{"formula": "Ca2NiWO6", "sg": "P21/c", "xc": "PBEsol+DMFT at 600 K, paramagnetic", "largest instantaneous local magnetic moment along one axis from DMFT [μ_B]": 1.90, "maximum persistent local magnetic moment along one axis in the paramagnetic state (DMFT) [μ_B]": 1.9, "computed energy gap of the paramagnetic state from dynamical mean-field theory [eV]": 3.1}